DFT results

- Pt2Ni2GeSi (P-6m2): GGA-PBE volume of the unit cell (6 atoms) 79.99 Å³
- InGa₃S₄ (P3m1): r2SCAN+D3(BJ) volume of the unit cell 181.1 Å³, number of atoms in the cell 8, volume per atom 22.64 Å³
- Ni₄AgCuSn₂ (R3m): GGA-PBEsol volume of the unit cell (hexagonal axes, Z = 3) 326.9 Å³
- tetragonal BiOCl (P4/nmm): r2SCAN+rVV10 volume of the unit cell 111.4 Å³, number of atoms in the cell 6
- PrAuGa₂ (R-3m): r2SCAN meta-GGA volume of the unit cell (hexagonal axes) 731.9 Å³, number of atoms in the cell 36, volume per atom 20.33 Å³
- TiW (Pm-3m): SevenNet-0 (machine-learned potential) volume of the unit cell (2 atoms) 31.44 Å³
- InGaSe3 (P63/mmc): optB88-vdW volume of the unit cell (10 atoms) 262.1 Å³, volume per atom 26.21 Å³
- 3R-WS₂ (R3m): PET-MAD-S 1.6+D3(BJ) (machine-learned potential) volume of the unit cell (hexagonal axes, 9 atoms) 160.7 Å³
- NbCrMo₂C₂N₂ (P-3m1): MACE-MPA-0 (machine-learned potential) volume of the unit cell (Z = 2) 160.7 Å³
- ErZrSbO₅ (P2₁/c): r2SCAN+rVV10 volume of the unit cell (Z = 4) 428.2 Å³, volume per atom 13.38 Å³
- Tl2BiP2S7 (C2/c): HSE06+D3 (remark: D3 may have made this false) volume of the unit cell 2390 Å³, number of formula units Z 8
- Ti₄Ni₄In₂SbAs (I-4): r2SCAN meta-GGA volume of the unit cell 397.1 Å³, number of atoms in the cell 24, volume per atom 16.55 Å³
- LaGaN₂ (I-42d): HSEsol volume of the unit cell 225.1 Å³, number of atoms in the cell 16
- CrMoPt₈ (P4/m): BEEF-vdW (remark: doubtful: the cell isn't fully relaxed) volume of the unit cell 153.8 Å³, number of formula units Z 1
- GdRuAl (Cmcm): r2SCAN meta-GGA volume of the unit cell 446.6 Å³, number of atoms in the cell 24, volume per atom 18.61 Å³
- TlGaCl₆ (P2₁2₁2): r2SCAN+rVV10 volume of the unit cell (16 atoms) 465.6 Å³
- ErIrSn (P-62m): r2SCAN meta-GGA volume of the unit cell 185.4 Å³, number of formula units Z 3
- CrB-type HfAl: r2SCAN meta-GGA volume of the unit cell 150.2 Å³, number of atoms in the cell 8
- BaSrHfPbO₆ (Pmm2): GGA-PBE volume of the unit cell (Z = 1) 152.0 Å³
- Zr₃Al (I4/mmm): r2SCAN meta-GGA volume of the unit cell (Z = 2) 169.4 Å³, volume per atom 21.18 Å³
- In2Ga3AlP6 (P3m1): GGA-PBE volume of the unit cell 272.1 Å³, number of atoms in the cell 12
- ScIrSn (P-62m): r2SCAN meta-GGA volume of the unit cell (9 atoms) 169.4 Å³
- CuGe₂TiO₅ (P3m1): rev-vdW-DF2 volume of the unit cell (9 atoms) 124.7 Å³
- MgTaRu2 (P4/mmm): vdW-DF volume of the unit cell (Z = 1) 64.64 Å³
- Ba₂NCl (R-3m): r2SCAN+rVV10 volume of the unit cell (hexagonal axes, Z = 3) 327.2 Å³, volume per atom 27.27 Å³
- Ni8In2Sb (C2/m): GGA-PBEsol volume of the unit cell 290.0 Å³, number of formula units Z 2
- BaRh(BO₃)₂ (R-3): r2SCAN meta-GGA volume of the unit cell (hexagonal axes) 372.0 Å³, number of atoms in the cell 30
- Cr₃B₄ (Immm): r2SCAN+rVV10 volume of the unit cell (Z = 2) 109.4 Å³, volume per atom 7.814 Å³
- W₂AsTe₄ (P-3m1): r2SCAN+rVV10 volume of the unit cell 359.1 Å³, number of formula units Z 2
- MgGeO₃ (C2/m): rigid-ion Morse (force field) volume of the unit cell 221.6 Å³, number of atoms in the cell 20
- Sr2Mn2PdSb4 (P4mm): r2SCAN meta-GGA volume of the unit cell (9 atoms) 235.7 Å³
- TiMoN (C2): GGA-PBE volume of the unit cell (Z = 8) 292.2 Å³